YAu5 [F-43m] / PBEsol / mean density of states in a window of roughly ±0.4 eV centred on E$_{F}$ 0.482 states/eV per atom / VRH shear modulus G 37.29 GPa / polycrystalline Young's modulus (Hill) 103.0 GPa / C$_{11}$ 186.6 GPa / C$_{12}$ 124.1 GPa / C$_{44}$ 41.95 GPa
Au$_{2}$F$_{8}$Mn [P2$_{1}$/c] / r2SCAN+U shifted to the HSE06 gap / real part of the refractive index for E ∥ b at 589 nm 1.65 / refractive index (589 nm, 33° from c) 1.99 / principal refractive index at 589 nm (53° from a) 2.09